Formula & Symmetry & Functional & Result \\
\hline
Sn₂S₃Se & C2/m, #12 & CHGNet 0.3.0+D3(BJ) (machine-learned potential) & volume of the unit cell 550.7 Å³; number of formula units Z 4 \\
ZnAsI & Cmcm, #63 & HSE06+D3(BJ) & volume of the unit cell 338.9 Å³; number of atoms in the cell 12; volume per atom 28.25 Å³ \\
MgZn₇Ta₈O₂₈ & C2, #5 & r²SCANh & volume of the unit cell (88 atoms) 1124 Å³; volume per atom 12.77 Å³ \\
Li₃Ag₃Cl₅Br & P3m1, #156 & DFT (PBEsol) & volume of the unit cell (12 atoms) 225.4 Å³ \\
LaLuAl₂O₆ & P-3m1, #164 & r2SCAN meta-GGA & volume of the unit cell (10 atoms) 123.7 Å³ \\
Ge₅SiN₈ & I-4, #82 & PET-OMat-S (machine-learned potential) & volume of the unit cell 316.8 Å³; number of formula units Z 2 \\
W₃Cr₅ & Cmm2, #35 & PET-OMat-S (machine-learned potential) & volume of the unit cell 216.5 Å³; number of atoms in the cell 16; volume per atom 13.53 Å³ \\
rhombohedral Bi & R-3m & PET-OMAD-S (machine-learned potential) & volume of the unit cell (hexagonal axes, 6 atoms) 206.5 Å³ \\